First-principles data

[rev-vdW-DF2] WZr3S4Se2Te2 (#156): unit-cell volume = 556.7 Å³, number of formula units Z = 2
[HSE06] Sr4Au (#10): unit cell volume = 247.2 Å³, number of atoms in the cell = 5
[PET-OMat-S (machine-learned potential)] tetragonal Ta5Si3: volume of the conventional unit cell = 513.0 Å³, number of atoms in the cell = 32
[r²SCAN] HfTi4N6 (#63): volume of the conventional unit cell (Z = 4) = 441.8 Å³, volume per atom = 10.04 Å³